First-principles data

monoclinic CaAu2F12 in C2; r2SCAN+rVV10; bulk modulus K: 20 GPa
tetragonal Ta2VCr in P4/mmm; DFT (PBEsol); bulk modulus K: 218 GPa